First-principles data

LDA run on cubic V2CdO6 (No. 225) finished: volume of the conventional unit cell (36 atoms) = 395.3 Å³
sX-LDA run on tetragonal NbCsRb2O4 (No. 121) finished: unit cell volume = 372.9 Å³, number of formula units Z = 2